Compound & Symmetry & Theory & Result \\
\hline
GaN & P63/mmc & rev-vdW-DF2 & conventional cell volume (4 atoms) 63.03 Å³ \\
hexagonal Pd2Ge & P-62m & DFT-r2SCAN & conventional cell volume (9 atoms) 135.5 Å³ \\